Computed values

SrLi2SiTe4 in Pnma, no. 62 by r2SCAN+rVV10 → cell volume V (Z = 4) 1070 Å³, volume per atom 33.43 Å³
HfS2Br2 in C2/m, no. 12 by rev-vdW-DF2 → cell volume V (20 atoms) 519.7 Å³